Simulation summary

At the revTPSS level, Mg2SeTe (space group I-42d) shows a volume of the conventional unit cell (16 atoms) of 480.9 Å³.

At the PBEsol level, AuH2K (space group #71) shows a unit cell volume (Z = 4) of 296.8 Å³.

At the r2SCAN level, VMo (space group Pm-3m) shows a unit cell volume of 28.66 Å³ and a number of atoms in the cell of 2.

At the PET-OMat-S (machine-learned potential) level, Al2As3Ga6In4Sb9 (space group #8) shows a unit cell volume of 1460 Å³ and a number of formula units Z of 2.

At the PBEsol level, NbMoRuC (space group P-6m2) shows a conventional cell volume (8 atoms) of 104.5 Å³.

According to r2SCAN, AuGaMg2 (space group #225) has a volume of the unit cell (Z = 4) of 286.2 Å³.

According to r2SCAN, HgSnS3 (space group Cc) has a cell volume V of 556.8 Å³ and a number of formula units Z of 4.

According to PBEsol, AlIn2N6Sc3 (space group #38) has a unit-cell volume (Z = 2) of 270.5 Å³ and a volume per atom of 11.27 Å³.

At the r2SCAN level, Pt7Co (space group I4/mmm) (remark: not the ground state) shows a unit cell volume (Z = 2) of 239.1 Å³.

According to r2SCAN+D3(BJ), Ga2GeO6Zn (space group #164) has a cell volume of 109.9 Å³ and a number of atoms in the cell of 10.

At the LAK level, Ge3Lu5 (space group #193) shows a unit cell volume (Z = 2) of 374.6 Å³.

According to PBEsol, Ca3Pt4Zn (space group I4/mmm) has a unit cell volume of 290.3 Å³ and a number of atoms in the cell of 16.

At the PBEsol level, Ga2S2Te2Zn (space group #1) shows a volume of the unit cell of 174.9 Å³, a number of atoms in the cell of 7 and a volume per atom of 24.99 Å³.

At the PET-OMAD-S (machine-learned potential) level, C5Ta2Ti2V (space group #166) shows a unit cell volume (hexagonal axes, 30 atoms) of 302.3 Å³.

According to r2SCAN+rVV10, Au3CuIn2Sn3 (space group #156) has a unit cell volume of 202.5 Å³, a number of formula units Z of 1 and a volume per atom of 22.50 Å³.

At the PBEsol level, B2O3PbS3Zr (space group #1) shows a unit cell volume (Z = 1) of 168.0 Å³.

According to r2SCAN, O5PPa (space group #15) has a cell volume (Z = 4) of 441.8 Å³.

According to r2SCAN+U, WSi2O6 (space group C2/c) has a unit cell volume of 905.0 Å³ and a number of atoms in the cell of 72.

According to PBEsol, cubic tantalum mononitride has a cell volume (8 atoms) of 84.01 Å³.

According to PET-OMat-S (machine-learned potential), AlB3As4 (space group R3m) has a cell volume V (hexagonal axes, 24 atoms) of 386.9 Å³.

At the r2SCAN level, Ag2AlInSTe3 (space group #1) shows a volume of the unit cell of 237.5 Å³, a number of atoms in the cell of 8 and a volume per atom of 29.69 Å³.

At the r2SCAN level, Al3Rh5 (space group #65) shows a cell volume (Z = 2) of 216.5 Å³ and a volume per atom of 13.53 Å³.

According to r2SCAN, at 300 K with vibrations, hcp Ru (space group P63/mmc) has a unit cell volume (2 atoms) of 27.16 Å³.

At the PBE level, Ti5FeSn3 (space group P63/mcm) shows a unit-cell volume of 322.7 Å³ and a number of formula units Z of 2.